First-principles data

At the r2SCAN level, TaRuRh2 [P4/mmm] shows a C11 of 427 GPa, a C12 of 242 GPa, a C13 of 206 GPa, a C33 of 457 GPa, a C44 of 204 GPa and a C66 of 222 GPa. At the r2SCAN level, ScMn2Al10 [Cmcm] shows a C44 of 61.9 GPa, a C55 of 45.8 GPa and a C66 of 42.5 GPa. According to r2SCAN, PbLu2S4 [Pnma] has a C11 of 86.9 GPa, a C12 of 33.6 GPa, a C13 of 45.2 GPa, a C22 of 130 GPa, a C23 of 47.8 GPa and a C33 of 127 GPa. At the r2SCAN level, Zr3O3N2 [Cm] shows a C46 of -0.3 GPa. According to r²SCAN+U+rVV10, InCrF3 [P-1] has a C11 of 32.5 GPa, a C12 of 12.2 GPa, a C13 of 16.2 GPa, a C22 of 77.9 GPa, a C23 of 21.7 GPa and a C33 of 44.7 GPa. According to r2SCAN, YScRuIn [P4mm] has a C11 of 176 GPa, a C12 of 45.0 GPa, a C13 of 70.8 GPa, a C33 of 105 GPa, a C44 of 51.7 GPa and a C66 of 45.3 GPa. At the r2SCAN level, Sc5W2C7 [Cmmm] shows a C44 of 131 GPa, a C55 of 66.1 GPa and a C66 of 93.9 GPa. At the r2SCAN level, La2NiGaSe5 [Cmc21] shows a C44 of 19.2 GPa, a C55 of 32.0 GPa and a C66 of 37.7 GPa.